PtK2I6 in P4/mnc, no. 128 / r2SCAN with spin–orbit coupling / valence spin splitting: 0.00 meV / valence spin splitting coefficient α: 0.00 eV Å / conduction spin splitting: 0.00 meV / conduction spin splitting coefficient α: 0.00 eV Å